Within r2SCAN, CrRh4Pt4 (space group I4/mmm) is found to have a Cr 3d projected DOS at the Fermi level (states/eV per Cr atom) of 0.93, a Rh 4d projected DOS at the Fermi level (states/eV per Rh atom) of 1.29 and a Pt 5d projected DOS at the Fermi level (states/eV per Pt atom) of 0.72.

RbFePaO4 (space group Imma) was studied in r²SCAN+U, where its average volume of rubidium atoms by Bader partitioning equals 24.1 Å3, its average volume of iron atoms by Bader partitioning equals 12.0 Å3, its average volume of protactinium atoms by Bader partitioning equals 17.2 Å3 and its average volume of oxygen atoms by Bader partitioning equals 15.8 Å3.

BaTeSe2 (space group C222) was studied in r²SCAN+rVV10, where its L* equals 65, its CIELAB a* equals 1, its CIELAB b* equals 3 and its C* value in CIELAB color space equals 3.

Within r²SCAN+rVV10, Cs3Na3PbBr8 (space group R-3m) is found to have an electric field gradient (EFG) V_zz at cesium nuclei of -10.3 ×10²¹ V/m², an asymmetry parameter η of the Cs EFG tensor of 0.56, a magnitude of e²qQ/h at the Cs site of 0.854 MHz, a Cs NQR frequency ν_NQR (highest line) of 0.177 MHz, an electric field gradient (EFG) V_zz at sodium nuclei of 0.156 ×10²¹ V/m² and an asymmetry parameter η of the Na EFG tensor of 0.87.

CsRbSe (space group Pnma) was studied in r²SCAN+rVV10, where its Cs 5p orbital occupancy per atom equals 6.0, its occupied Cs 5p band centre relative to the VBM equals -8.52 eV, its Rb 4p orbital occupancy per atom equals 6.0, its occupied Rb 4p band centre relative to the VBM equals -10.87 eV, its Se 4p orbital occupancy per atom equals 5.4 and its occupied Se 4p band centre relative to the VBM equals -0.37 eV.

Ti4GaC3 (space group P63/mmc) was studied in r2SCAN, where its unscreened Drude ħω_p equals 3.15 eV, its smallest principal value of unscreened ħω_p equals 1.63 eV, its lowest plasmon energy ħω_pl equals 12.30 eV, its total solar absorptance of an opaque surface equals 47 %, its daylight transmission at 10 nm thickness equals 24 % and its spectral extent of optical hyperbolicity equals 0.00 eV.

TeSeBr (space group Cmcm) was studied in r²SCAN+rVV10, where its ε′(633 nm) equals 8.9 and its imaginary part of the dielectric function at 633 nm equals 3.3.

Within r²SCAN with the gap of HSE06, with independent particles, Tb(CN2)F (space group Cmcm) is found to have a thin-film extinction coefficient (k) at λ = 248 nm of 0.02 and an optical constant n of the film at a wavelength of 248 nm of 2.37.